Crystal  Space group  Method  Result  measured
HfTaNb2C4  I-4m2  r2SCAN  lowest optical-branch frequency at the BZ center (negative for an imaginary mode) 143.0 1/cm  -
anti-CdI2-type tantalum hemicarbide  -  r2SCAN  lowest optical-branch frequency at the BZ center (negative for an imaginary mode) 123.2 1/cm; ρab (phonon-limited, 300 K) 15.26 uOhm cm; phonon resistivity ρph parallel to c at room temperature 12.04 uOhm cm; electron-phonon coupling strength λ 0.195; 300 K electron mean free path 17.70 nm  resistivity = 49 μΩ cm (293 K)
TaNb2C3  P-3m1  r2SCAN  lowest optical-branch frequency at the BZ center (negative for an imaginary mode) 114.6 1/cm  -
CdMg2N2  P-3m1  CHGNet 0.3.0+D3(BJ) (machine-learned potential)  lowest optical-branch frequency at the BZ center (negative for an imaginary mode) 111.7 1/cm  -